Computed values

G₀W₀@r2SCAN run on Sc2TeS2 in Immm finished: theoretical QP gap at the G0W0 level = 2.01 eV
G₀W₀@r2SCAN run on LaI4 in #2 finished: theoretical QP gap at the G0W0 level = 2.86 eV
G₀W₀@r2SCAN run on NaGeNbO5 in P21/c finished: theoretical QP gap at the G0W0 level = 5.58 eV